When Cu$_3$Sn with 5 of 10 Sn atoms replaced by Sb is calculated with r2SCAN meta-GGA, the ΔV/V on formation from the elements is -10.7 %, the formation energy is 0.0466 eV/atom and the energy relative to competing phases is 0.060 eV/atom.
When TiMnSn (space group P63/mmc) is calculated with r2SCAN meta-GGA, the energy above the ground-state hull is 0.0 meV per atom, the cohesive energy of the solid is 4.01 eV per atom, the electronic DOS g(E$_F$) is 0.60 per eV per atom, the Sommerfeld parameter γ from the bare DOS at E$_F$ is 4.23 mJ/(mol K²), the mass density is 6.95 g/cm^3 and the ΔE$_f$ with SOC is -0.289 eV per atom.
When In$_5$Sr$_4$Ba (space group P4/mmm) is calculated with r2SCAN meta-GGA, the energy above the ground-state hull is 28 meV per atom, the cohesive energy of the solid is 2.66 eV per atom, the electronic DOS g(E$_F$) is 0.24 per eV per atom, the Sommerfeld parameter γ from the bare DOS at E$_F$ is 5.6 mJ/(mol K²) and the mass density is 5.07 g/cm^3.
We ran r2SCAN meta-GGA on amorphous Co31Ni26Fe23B20 (remark: a learned potential made the glass) and found that its phonon entropy at 300 K is 3.08 k_B per atom and its zero point energy E$_{ZP}$ is 47.9 meV per atom.
When Sc3MgCu2 (space group P4/mmm) is calculated with r2SCAN meta-GGA, the energy above the ground-state hull is 3 meV per atom, the cohesive energy of the solid is 3.79 eV per atom, the electronic DOS g(E$_F$) is 0.61 per eV per atom, the Sommerfeld parameter γ from the bare DOS at E$_F$ is 8.70 mJ/(mol K²) and the mass density is 4.13 g/cm^3.
When the (001) surface of WMo2O6 (space group P42/mnm) (8.1 Å film) is calculated with PBEsol+DMFT, the electronic heat capacity coefficient is 11.295 mJ/(mol K²).
We ran r2SCAN meta-GGA on GaCo$_5$Mg$_2$Si$_2$ (space group P4/mbm) and found that its energy above the ground-state hull is 102 meV per atom, its cohesive energy of the solid is 4.10 eV per atom, its electronic DOS g(E$_F$) is 0.32 per eV per atom, its Sommerfeld parameter γ from the bare DOS at E$_F$ is 7.4 mJ/(mol K²) and its mass density is 6.18 g/cm^3.
When IrMo$_3$ (space group Pm$\bar{3}$n) is calculated with PBEsol+DMFT, the electronic heat capacity coefficient is 12.664 mJ/(mol K²).
We ran r2SCAN+U on RuNiCaO$_6$ (space group C2) and found that its constant-volume heat capacity at 50 K is 22.5 J/(mol K), its constant-volume heat capacity at 100 K is 63.0 J/(mol K), its constant-volume heat capacity at 200 K is 128.7 J/(mol K), its constant-volume heat capacity at 298 K is 167.4 J/(mol K), its constant-volume heat capacity at 600 K is 207.0 J/(mol K) and its constant-volume heat capacity at 1000 K is 217.8 J/(mol K).
We ran r2SCAN+rVV10 on C:H glass (95 at.% C and 5 at.% H, mass density 3.389 g cm⁻³) (remark: a learned potential made the glass; the glass is under strong stress) and found that its phonon entropy at 300 K is 0.346 k_B per atom and its zero point energy E$_{ZP}$ is 188 meV per atom.
When Ni$_2$Sc$_6$Sb (space group Immm) is calculated with r2SCAN meta-GGA, the energy above the ground-state hull is 50 meV per atom, the cohesive energy of the solid is 4.48 eV per atom, the electronic DOS g(E$_F$) is 0.76 per eV per atom, the Sommerfeld parameter γ from the bare DOS at E$_F$ is 16.02 mJ/(mol K²), the mass density is 4.56 g/cm^3 and the ΔE$_f$ with SOC is -0.478 eV per atom.
We ran r2SCAN+U on FeCo$_3$Ca$_2$Sr$_2$O$_{12}$ (space group Pm) and found that its energy above the ground-state hull is 86 meV per atom, its electronic DOS g(E$_F$) is 0.09 per eV per atom, its Sommerfeld parameter γ from the bare DOS at E$_F$ is 4.4 mJ/(mol K²) and its mass density is 5.09 g/cm^3.
We ran r2SCAN meta-GGA on rock-salt germanium monoselenide (GeSe) and found that its energy above the ground-state hull is 100 meV per atom, its cohesive energy of the solid is 3.34 eV per atom, its electronic DOS g(E$_F$) is 0.003 per eV per atom, its Sommerfeld parameter γ from the bare DOS at E$_F$ is 0.012 mJ/(mol K²) and its mass density is 5.67 g/cm^3. Measurements on GeSe (Pnma) find a cohesive energy of 642 kJ/mol (heats of formation). Measurements on GeSe (orthorhombic, Pnma) find a density of 5.52 g/cm³.
When the Pd$_5$Bi$_2$ phase is calculated with r2SCAN meta-GGA, the ΔV/V on formation from the elements is -14.8 %, the formation energy is -179.9 kJ/mol, the energy relative to competing phases is -5.60 kJ/mol, the modulus of elasticity is 79.9 GPa, the incompressibility is 124 GPa and the shear modulus of elasticity is 29 GPa.
When K2UZr2Te6 (space group C2/m) is calculated with r2SCAN+rVV10, the energy above the ground-state hull is 25 meV per atom, the cohesive energy of the solid is 4.32 eV per atom, the electronic DOS g(E$_F$) is 0.34 per eV per atom, the Sommerfeld parameter γ from the bare DOS at E$_F$ is 8.9 mJ/(mol K²), the mass density is 5.43 g/cm^3 and the ΔE$_f$ with SOC is -1.145 eV per atom.
We ran r2SCAN+rVV10 on GaCa$_2$SbSe$_5$ (space group Cmc2$_1$) and found that its constant-volume heat capacity at 50 K is 89.1 J/(mol K), its constant-volume heat capacity at 100 K is 163.8 J/(mol K), its constant-volume heat capacity at 200 K is 205.2 J/(mol K), its constant-volume heat capacity at 298 K is 215.1 J/(mol K), its constant-volume heat capacity at 600 K is 222.3 J/(mol K) and its constant-volume heat capacity at 1000 K is 224.1 J/(mol K).